CuGeLa in P6̄m2, #187; DFT-r2SCAN; B0: 83 GPa
InScZn in F4̄3m, #216; DFT-r2SCAN; B0: 74 GPa
Y5Zr3N8 in R-3m; DFT (LDA); B0: 221 GPa
double perovskite Ca₂FeO₆Os in P2₁/c, #14; DFT-r2SCAN; B0: 178 GPa
Ir₃PtSc₄ in I4/mmm, #139; PET-OMat-S (machine-learned potential); B0: 153 GPa
As₃CdGa₃S₂Zn in Pmn2₁, #31; DFT-r2SCAN; B0: 70 GPa
Pa₃Rh₃Sb₄ in I4̄3d, #220; DFT-r2SCAN; B0: 138 GPa
phenacite (beryllium silicate); r2SCAN+rVV10; B0: 193 GPa; vs experimental value: bulk modulus 208.6 GPa (phenakite, 298 K)